DFT results

the silver copper aluminum oxide AgCuAl2O4 (P-6m2, hexagonal) was studied in r2SCAN+rVV10, where its enthalpy of formation equals -2.27 eV atom⁻¹.
the strontium silver phosphide SrAgP (P6_3/mmc, hexagonal) was studied in r2SCAN+rVV10, where its enthalpy of formation equals -0.89 eV atom⁻¹.